Simulation summary

1. orthorhombic Ta3VRu4 (Pmmm, No. 47): DFT (r2SCAN) electrons per atom (filled shells, Ta 5d) 3.8, band centre from the Fermi level (filled shells, Ta 5d) -3.71 eV, electrons per atom (filled shells, V 3d) 3.7, band centre from the Fermi level (filled shells, V 3d) -2.02 eV, electrons per atom (filled shells, Ru 4d) 7.3, band centre from the Fermi level (filled shells, Ru 4d) -3.47 eV